{"formula": "triclinic C17H12FNO", "sg": "#2", "xc": "r²SCAN+rVV10", "electrons per atom (filled shells, C 2p)": 2.8, "band centre from the valence band top (filled shells, C 2p) [eV]": -4.99, "electrons per atom (filled shells, H 1s)": 0.7, "band centre from the valence band top (filled shells, H 1s) [eV]": -6.13, "electrons per atom (filled shells, O 2p)": 4.7, "band centre from the valence band top (filled shells, O 2p) [eV]": -3.41}
{"formula": "monoclinic Sc-Ga-Al compound ScGa6Al2", "sg": "#14", "xc": "r²SCAN", "colour CIELAB (L*)": 88, "colour CIELAB (a*)": 1, "colour CIELAB (b*)": 1, "colour CIELAB (C*)": 2}
{"formula": "P6/mmm NbAu2(10-10) on Fm-3m CaO(100), fit 2", "xc": "r²SCAN+rVV10", "remark": "this method failed a lab check: work of separation", "work of separation [J/m²]": 1.31}
{"formula": "orthorhombic rubidium nickel arsenide (Rb2NiAs2)", "sg": "#63", "xc": "PBEsol+DMFT", "largest lasting moment of a d shell in the paramagnet [μB]": 0.000, "largest instantaneous moment of a d shell [μB]": 0.771}
{"formula": "CsBePO4", "sg": "Pnma", "case": "electrons", "xc": "r²SCAN with spin–orbit coupling", "Seebeck coefficient at 600 K (doping 1e+18 per cm³) [μV/K]": -494, "Seebeck coefficient at 600 K (doping 1e+19 per cm³) [μV/K]": -298, "Seebeck coefficient at 600 K (doping 1e+20 per cm³) [μV/K]": -125}
{"formula": "cubic Ra-Sn compound Ra2Sn", "sg": "#225", "case": "(111) surface plane, 19.6 Å slab", "xc": "r²SCAN", "surface energy [J/m²]": 0.30}
{"formula": "tetragonal Ca-Sc-Cu compound CaSc2Cu3", "sg": "#123", "xc": "r²SCAN", "electrons per atom (filled shells, Sc 3d)": 2.0, "band centre from the Fermi level (filled shells, Sc 3d) [eV]": -1.86, "electrons per atom (filled shells, Cu 3d)": 9.7, "band centre from the Fermi level (filled shells, Cu 3d) [eV]": -3.24}
{"formula": "monoclinic copper tin telluride (CuSnTe2)", "sg": "#10", "xc": "r²SCAN+rVV10", "elastic constant (C11) [GPa]": 89.6, "elastic constant (C12) [GPa]": 35.0, "elastic constant (C13) [GPa]": 25.1, "elastic constant (C22) [GPa]": 70.8, "elastic constant (C23) [GPa]": 29.6, "elastic constant (C33) [GPa]": 52.6}
{"formula": "monoclinic barium bismuth cobalt oxide (Ba2BiCoO5)", "sg": "#14", "xc": "r²SCAN+U", "net moment [μB per atom]": 0.00}
{"formula": "cubic PRhS", "sg": "#198", "xc": "the study of doping limits (r²SCAN, against HSE06's band edges)", "n-type doping limit below the conduction-band bottom [eV]": -0.25, "p-type doping limit above the valence-band top [eV]": 0.13, "lower doping limit [eV]": -0.25}
{"formula": "cubic V-Co-Rh-Ga compound V2Co3RhGa2", "sg": "#224", "xc": "r²SCAN", "net moment [μB per atom]": 0.50}
{"formula": "rhombohedral vanadium ruthenium carbide (V2RuC)", "sg": "#166", "case": "Ru-99 Moessbauer spectrometry", "xc": "r²SCAN", "isomer shift against Ru metal (Ru) [mm/s]": 0.02, "quadrupole coupling (Ru) [mm/s]": -0.28, "field gradient Vzz (Ru) [×10²¹ V/m²]": -3.62, "field gradient's asymmetry (Ru)": 0.00}
{"formula": "orthorhombic V-Ir-Rh-Zn compound VIrRhZn", "sg": "#44", "xc": "GGA-PBEsol", "density of states within about 0.4 eV of the Fermi level [states/eV per atom]": 0.653, "highest zone-centre vibration of the computed cell [cm⁻¹]": 244.4}
{"formula": "orthorhombic La-Ni-Au compound La2Ni2Au", "sg": "#65", "xc": "SCAN", "density of states within about 0.4 eV of the Fermi level [states/eV per atom]": 0.747}
{"formula": "ScCo4Au", "sg": "F-43m", "xc": "PBEsol+DMFT", "largest lasting moment of a d shell in the paramagnet [μB]": 0.816, "largest instantaneous moment of a d shell [μB]": 1.587, "mass enhancement of the quasiparticles": 2.435}
{"formula": "CsCl-type RuSi", "sg": "Pm-3m", "xc": "r²SCANh", "density [g/cm³]": 8.77, "energy above competing phases [meV/atom]": 12, "measured": "density 8.5 g/cm³ (β, B2)"}
{"formula": "rhombohedral As2ITe", "sg": "#166", "xc": "r²SCAN+rVV10", "energy of formation [eV per atom]": -0.03}
{"formula": "orthorhombic Hf-Zr-Co-Zn compound HfZrCo2Zn", "sg": "#44", "xc": "MACE-MPA-0 (machine-learned potential)", "lowest optical phonon at the zone centre (negative if imaginary) [cm⁻¹]": 109.4}
{"formula": "monoclinic HfO8Si2Sn", "sg": "#10", "xc": "r²SCAN", "computed smallest direct gap [eV]": 2.676}
{"formula": "Na2LiCdCl5", "sg": "Cmc21", "xc": "r²SCAN", "electron mass (along a) [m_e]": 0.40, "electron mass (along c) [m_e]": 0.49, "electron mass (along b) [m_e]": 0.50}
{"formula": "trigonal lanthanum gold carbide (LaAu3C3)", "sg": "#156", "xc": "r²SCAN", "net moment [μB per atom]": 0.00}
{"formula": "rocksalt BaO", "case": "hole transport", "xc": "HSE06 with spin–orbit coupling", "highest power factor over relaxation time (300 K) [×10¹⁰ W/(m K² s)]": 29, "highest power factor over relaxation time (600 K) [×10¹⁰ W/(m K² s)]": 82, "highest power factor over relaxation time (900 K) [×10¹⁰ W/(m K² s)]": 130}
{"formula": "orthorhombic palladium scandium neptunium oxide (PdSc2NpO8)", "sg": "#65", "xc": "r²SCAN", "net moment [μB per atom]": 0.00}
{"formula": "orthorhombic Ba2F5O8Si2Y3", "sg": "#32", "xc": "r²SCAN", "electron Frohlich coupling": 3.33, "electron polaron binding [meV]": 175, "electron polaron mass [m_e]": 1.2, "mean longitudinal polar phonon [meV]": 50}